CsLuCdTe3 (Cmcm, #63) by r2SCAN => unit cell volume 902.2 Å³, number of atoms in the cell 24, volume per atom 37.59 Å³
cotunnite-type cadmium fluoride by r2SCAN => unit cell volume 144.8 Å³, number of atoms in the cell 12, volume per atom 12.07 Å³
Ba4RhAsBrCl (P2/m, #10) by r2SCAN+D3(BJ) => unit cell volume 281.9 Å³, number of atoms in the cell 8, volume per atom 35.24 Å³
IrCo4Al5 (P4/mmm, #123) by HSE06 => unit cell volume 115.9 Å³, number of formula units Z 1
TaAs (tantalum arsenide) (Fm-3m, #225) by PET-OMat-S (machine-learned potential) => unit cell volume 146.6 Å³, number of atoms in the cell 8
LuAuO2 (R-3m, #166) by r2SCANh => unit cell volume (hexagonal axes, 12 atoms) 187.2 Å³, volume per atom 15.60 Å³
Zn3PI3 (Pm, #6) by r2SCAN => unit cell volume 210.4 Å³, number of atoms in the cell 7
Nb2Mo3 (C2/m, #12) by rev-vdW-DF2 => unit cell volume 165.6 Å³, number of formula units Z 2, volume per atom 16.56 Å³
YIrZn4 (F-43m, #216) by r2SCAN => unit cell volume 366.5 Å³, number of formula units Z 4
Al16Ti7TcO40 (Fmm2, #42) by r2SCAN => unit cell volume 2614 Å³, number of formula units Z 4
FeCo5 (Cmmm) by r2SCAN+rVV10 => unit cell volume (12 atoms) 130.6 Å³
Co5ZnO8 (F-43m) by MACE-MPA-0 (machine-learned potential) => unit cell volume (56 atoms) 560.7 Å³, volume per atom 10.01 Å³
FeNi2Pt (Pmmm, #47) by PET-OMat-S (machine-learned potential) => unit cell volume (Z = 1) 49.60 Å³
Hf2C (P-31m, #162) by r2SCAN => unit cell volume (Z = 3) 145.4 Å³
Ga3PAsSb (Imm2, #44) by LDA => unit cell volume 275.4 Å³, number of formula units Z 2, volume per atom 22.95 Å³
LaHgGa (P63mc) by r2SCAN => unit cell volume 151.5 Å³, number of formula units Z 2
hematite (iron(III) oxide) by r2SCAN+U => unit cell volume (hexagonal axes) 304.2 Å³, number of formula units Z 6, volume per atom 10.14 Å³
SnPbS4 (I-4) by PET-OMAD-S (machine-learned potential) => unit cell volume (Z = 2) 330.3 Å³
Ru4CoNiAl6 (Cmmm, #65) by SevenNet-0 (machine-learned potential) => unit cell volume (24 atoms) 314.7 Å³, volume per atom 13.11 Å³
CdPb3Sn2S6 (Pm, #6) by PET-MAD-S 1.6 (machine-learned potential) => unit cell volume (12 atoms) 302.0 Å³, volume per atom 25.16 Å³
zinc-blende AlP (F-43m) by WC => unit cell volume 163.9 Å³, number of formula units Z 4
Au2CuIn (P3m1, #156) by PBEsol => unit cell volume 207.5 Å³, number of atoms in the cell 12
zinc blende aluminum antimonide by revPBE => unit cell volume (8 atoms) 247.4 Å³
Ta2O5 (tantala) (Cmmm, #65) by r2SCAN => unit cell volume (Z = 2) 193.0 Å³